crystal; symmetry; case; method; remark; minimum optical phonon frequency ω_min at the Γ point (imaginary modes negative) [cm-1]
ZrRhPdAu; Pmmm; -; HSE06 hybrid DFT; -; 110.5
WAlO4; Cmmm; +3.6% biaxial strain in (010), no Poisson relaxation; MACE-MPA-0 (machine-learned potential); doubtful: it relaxed to a cell whose proportions differ from the given one's by over 8%; -83.24
CaC2N2Se2; C2/c; -; r2SCAN meta-GGA; -; 51.10
TeAsI; P3m1; -; r2SCAN+D3(BJ); -; 68.91